Computed values

| formula | symmetry | functional | remark | result |
|---|---|---|---|---|
| Sm2TiAlO6 | R-3 | SevenNet-0 (machine-learned potential) | - | unit cell volume (hexagonal axes, 30 atoms) 341.7 Å³; volume per atom 11.39 Å³ |
| Zn4TiO5 | Pmn21 | r2SCAN+U | - | unit cell volume (80 atoms) 922.4 Å³ |
| Ag2CuO4 | P21/c | r2SCAN+U | - | unit cell volume 166.5 Å³; number of atoms in the cell 14 |
| Nb3W2Mo | P2/m | N12 | - | unit cell volume 99.25 Å³; number of atoms in the cell 6 |
| Zr4RuPd | P4/mmm | DFT-PBEsol | - | unit cell volume (Z = 1) 113.4 Å³ |
| V2WFe2 | R-3m | MACE-MPA-0 (machine-learned potential) | - | unit cell volume (hexagonal axes) 195.5 Å³; number of atoms in the cell 15 |
| Li2MgH4 | I4/mmm | SCAN0 | - | unit cell volume 141.8 Å³; number of atoms in the cell 14 |
| CdRhF5 | C2/c | DFT (r2SCAN) | - | unit cell volume (28 atoms) 400.7 Å³ |
| Hf2SnSb3 | P-4m2 | PET-OMat-S (machine-learned potential) | - | unit cell volume (6 atoms) 145.3 Å³ |
| HfTi3Mo2Pt2 | I4mm | DFT (r2SCAN) | - | unit cell volume 259.8 Å³; number of formula units Z 2; volume per atom 16.24 Å³ |
| IrRhGe4 | P4/mmm | SCAN | - | unit cell volume (6 atoms) 100.3 Å³ |
| CsPSSe2 | Immm | hybrid DFT (HSE06) | - | unit cell volume 717.9 Å³; number of formula units Z 4; volume per atom 35.89 Å³ |
| In3Te2 | P-3m1 | r2SCAN+rVV10 | - | unit cell volume (Z = 1) 157.8 Å³ |
| ScSiO2(PO4) | P1 | DFT (r2SCAN) | - | unit cell volume (Z = 1) 131.8 Å³ |
| rutile tin(IV) oxide | - | r2SCANh | - | unit cell volume (6 atoms) 71.70 Å³ |
| Fe4N (tetrairon mononitride) | I4/mmm | DFT-PBEsol | - | unit cell volume 199.6 Å³; number of formula units Z 4 |
| MnSe (manganese monoselenide) | P63/mmc | DFT-PBE | not the ground state | unit cell volume 76.08 Å³; number of atoms in the cell 4 |
| InGaSbAs | Cc | DFT (r2SCAN) | - | unit cell volume (16 atoms) 456.0 Å³; volume per atom 28.50 Å³ |
| MgBiSeS | R3m | PET-OMat-S (machine-learned potential) | - | unit cell volume (hexagonal axes) 280.2 Å³; number of atoms in the cell 12 |
| NiAu2Ag3Pd6In3 | Cm | MACE-MPA-0 (machine-learned potential) | - | unit cell volume (30 atoms) 523.0 Å³ |
| NaO3Cl | P213 | DFT (r2SCAN) | - | unit cell volume 279.6 Å³; number of formula units Z 4 |
| CaTi2O5 | C2 | GFN1-xTB (tight binding) | - | unit cell volume 462.4 Å³; number of atoms in the cell 48 |
| LaFeO3 (lanthanum iron oxide) | P4/mbm | DFT (r2SCAN) | - | unit cell volume 120.6 Å³; number of atoms in the cell 10; volume per atom 12.06 Å³ |
| ordered Ga0.5Al0.5N | P3m1 | PET-OMat-S (machine-learned potential) | - | unit cell volume 134.2 Å³; number of atoms in the cell 12 |